{"formula": "ordered Rb1.5Na0.5OsO4", "sg": "P-3m1", "xc": "r²SCAN", "valence-band hole effective mass within the ab plane [m_0]": 12, "hole mass parallel to the c-axis [m_0]": 31}
{"formula": "V-Pt-Ga compound VPt8Ga2", "sg": "C2/m", "xc": "r²SCAN", "4p-projected electron count per Ga site in the occupied bands": 2.3, "centre of gravity of the occupied Ga 4p states with respect to the Fermi energy [eV]": -4.84}